Simulation summary

CCl3F3Si (space group C2/m), at 3 GPa
functional: HSE06+D3
longest distance from Cl to its first shell of neighbours: 1.996 Å
change in volume: -19.59 %